First-principles data

cubic PbTiO<sub>3</sub> [No. 221] by PET-MAD-S 1.6 (machine-learned potential) -> unit cell volume 60.89 Å³, number of formula units Z 1
Ag<sub>2</sub>Au<sub>5</sub> [No. 166] by PET-OMat-S (machine-learned potential) -> unit cell volume (hexagonal axes, Z = 3) 375.5 Å³